Crystal; Space group; Functional; Result
CuAu-type IrNb; -; DFT (PBE); cell volume V (Z = 1) 32.19 Å³
Cd1 I6 Sn2; C2/m, #12; r2SCAN+rVV10; cell volume V (Z = 2) 655.9 Å³
Cd1 Hg1 Se6 Zn4; P3m1, #156; PBEsol+D3(BJ); cell volume V (12 atoms) 282.9 Å³
Cl6 Ru1 Tc1; P-31m, #162; r2SCAN+rVV10; cell volume V (8 atoms) 185.5 Å³
Ir1 O1 Sr6; P-31m, #162; PET-OMAD-S (machine-learned potential); cell volume V (8 atoms) 309.7 Å³
Al4 Ni7 Pd1; Pm, #6; MACE-MPA-0 (machine-learned potential); cell volume V (Z = 1) 143.4 Å³
CdZnSi2O6; R3; DFT (PBEsol); "cell volume V (hexagonal axes) 294.3 Å³; number of formula units Z 3; volume per atom 9.809 Å³"
Li3 Mn2 Sn2; Cmmm, #65; r2SCAN meta-GGA; "cell volume V 426.7 Å³; number of atoms in the cell 14; volume per atom 30.48 Å³"